Simulation summary

Calculations on HfH2Po in R3m with r2SCAN yield a calculated band gap of 0.35 eV.